C<sub>2</sub>H<sub>5</sub>IN<sub>6</sub>PbS in P2<sub>1</sub>/c
functional: r²SCAN+rVV10
layer thickness between outermost atomic planes: 8.58 Å
bulk interlayer spacing: 9.75 Å
shortest interatomic distance between layers: 2.41 Å